Simulation summary

Compound; Symmetry; Functional; Remark; Result
Ag4Br5Na; C2/m; GFN1-xTB (tight binding); -; "volume of the unit cell 493.9 Å³; number of formula units Z 2"
B4Ca3N3Ni4; I4/mmm; r²SCAN; -; volume of the unit cell (28 atoms) 311.4 Å³
PTa; I41md; MACE-MPA-0 (machine-learned potential); -; "volume of the unit cell 124.0 Å³; number of atoms in the cell 8; volume per atom 15.50 Å³"
Ag3Pd2Rh; P4/mmm; GGA-PBEsol; -; "volume of the unit cell 92.04 Å³; number of atoms in the cell 6"
Se2Ta; Cmcm; rev-vdW-DF2; -; "volume of the unit cell 266.7 Å³; number of atoms in the cell 12; volume per atom 22.23 Å³"
Cl2Hg7O6; P-1; r²SCAN+D4; -; "volume of the unit cell (Z = 1) 283.8 Å³; volume per atom 18.92 Å³"
Cu2ZnSiSe2Te2; Fmm2; HISS; -; volume of the unit cell (Z = 4) 763.6 Å³
HfTaTi4; C2/m; GGA-PBEsol; -; volume of the unit cell (Z = 2) 210.9 Å³
Ca2Cs3H7; I4/mmm; r²SCAN; -; "volume of the unit cell (24 atoms) 522.5 Å³; volume per atom 21.77 Å³"
Be3PoTe2; P3m1; r²SCAN+rVV10; -; "volume of the unit cell (6 atoms) 139.9 Å³; volume per atom 23.31 Å³"
rock-salt GaAs; Fm-3m; GGA-PBEsol; -; volume of the unit cell (Z = 4) 149.3 Å³
Cu6PbSb; P4/mmm; GGA-PBE; -; "volume of the unit cell 122.0 Å³; number of formula units Z 1"
Mo3RuSi4; P-6m2; PET-OMat-S (machine-learned potential); -; volume of the unit cell (8 atoms) 115.6 Å³
CuNaSe; P4/nmm; GGA-PBEsol; -; volume of the unit cell (Z = 2) 110.5 Å³
TiP2S6; R3; r²SCAN+D3(BJ); -; "volume of the unit cell (hexagonal axes) 592.1 Å³; number of atoms in the cell 27"
sulvanite Cu3NbS4; P-43m; GGA-PBE; -; "volume of the unit cell 170.6 Å³; number of atoms in the cell 8"
BaSe3; P-421m; r²SCAN+rVV10; -; volume of the unit cell (8 atoms) 225.4 Å³
Cd3MgSTe4Zn; Cc; GGA-PBEsol; doubtful: it relaxed to a cell whose proportions differ from the given one's by over 8%; "volume of the unit cell 1219 Å³; number of formula units Z 4"
Co2PdPt3Si6; Pmm2; r²SCAN; -; "volume of the unit cell 159.6 Å³; number of formula units Z 1"
F2Hf2N3Sc2; R-3m; r²SCAN; -; "volume of the unit cell (hexagonal axes) 323.7 Å³; number of atoms in the cell 27"
Cu2PaRbS4; C2/m; r²SCAN; -; "volume of the unit cell 388.5 Å³; number of formula units Z 2; volume per atom 24.28 Å³"
GaP; R-3m; GFN1-xTB (tight binding); -; "volume of the unit cell (hexagonal axes) 282.6 Å³; number of formula units Z 6; volume per atom 23.55 Å³"
Al4As3Sb; Pmm2; r²SCAN; -; "volume of the unit cell 195.3 Å³; number of formula units Z 1"
Ba2Cl2OS; C2; r²SCAN+D3(BJ); -; volume of the unit cell (Z = 2) 338.3 Å³